Simulation summary

Q: What does r²SCAN give for YZnPb in P6₃mc, #186?
A: The magnetic moment per formula unit is 0.00 μB.

Task: estimate the r²SCAN result for Y₂Cu₂HgTe₅ in R3m, #160.
Answer: magnetic moment per formula unit 0.00 μB

Task: estimate the r²SCAN result for Ta₅W₂Mo₂B₂ in Cmmm, #65.
Answer: magnetic moment per formula unit 0.00 μB

Task: estimate the HSE result for caesium tungstate in Pnma, #62.
Answer: magnetic moment per formula unit 0.00 μB

Q: What does OFR2 give for MnAu9Ni2 in P4/mmm (remark: another spin order may be lower)?
A: The magnetic moment per formula unit is 4.42 μB.

Q: What does r²SCAN give for Zr4O7F in Imm2?
A: The magnetic moment per formula unit is 0.50 μB.

Task: estimate the GGA-PBEsol result for ZnCo3C in Pm-3m (remark: other calculations of this phase find no net moment).
Answer: magnetic moment per formula unit 1.02 μB

Task: estimate the vdW-DF2 result for SrMn₂As₂ in P3̄m1, #164 (remark: in its own antiferromagnetic order).
Answer: magnetic moment per formula unit 0.00 μB

Task: estimate the r²SCAN result for TiTa2O7 in Cm.
Answer: magnetic moment per formula unit 0.00 μB

Task: estimate the r2SCAN+SOC result for Li₃CeBi₂ in P3̄m1, #164 (remark: other calculations of this phase find no net moment).
Answer: magnetic moment per formula unit 1.00 μB

Q: What does r²SCAN give for NaCaAl₄ in R3m, #160?
A: The magnetic moment per formula unit is 0.00 μB.

Q: What does r²SCAN give for TlCuPO4 in C2/c?
A: The magnetic moment per formula unit is 0.00 μB.

Q: What does r2SCAN+rVV10 give for CsTlY₂Te₄ in R3̄m, #166?
A: The magnetic moment per formula unit is 0.00 μB.

Task: estimate the r²SCAN result for SrVO₃F in Pm, #6.
Answer: magnetic moment per formula unit 0.00 μB

Q: What does LAK give for Cs₂MgCrH₆ in P3̄m1, #164 (remark: other calculations of this phase find no net moment)?
A: The magnetic moment per formula unit is 2.0 μB.

Task: estimate the r2SCAN+rVV10 result for Si2CO6 in I4/m.
Answer: magnetic moment per formula unit 0.00 μB

Task: estimate the r²SCAN result for Y6Ga2O in P21/c.
Answer: magnetic moment per formula unit 3.99 μB

Task: estimate the GGA-PBEsol result for L12 VCo₃.
Answer: magnetic moment per formula unit 0.00 μB

Task: estimate the GGA-PBEsol result for Ta₁₂Ag₆N₅ in C2/m, #12.
Answer: magnetic moment per formula unit 0.00 μB

Q: What does r²SCAN give for Mg₂PtSi in P6₃/mmc, #194?
A: The magnetic moment per formula unit is 0.00 μB.

Q: What does r2SCAN+rVV10 give for Rb2MnZr3S8 in R3m?
A: The magnetic moment per formula unit is 0.00 μB.

Q: What does r²SCAN give for TiAuAl in P6̄m2, #187?
A: The magnetic moment per formula unit is 0.00 μB.

Task: estimate the HSE result for antimony sesquioxide in Fd3̄m, #227.
Answer: magnetic moment per formula unit 0.00 μB

Task: estimate the r2SCAN+U result for BaCoNpO₅ in C2/c, #15.
Answer: magnetic moment per formula unit 4.0 μB